Simulation summary

[r²SCAN] Lu12Re3Ru4 (P-6): mean atomic volume = 21.7 Å³ per atom
[PET-OMat-S (machine-learned potential)] Al1 Ga1 In1 N3 (Cm, no. 8), (010) biaxial strain, ε = -2.4%: mean atomic volume = 12.3 Å³ per atom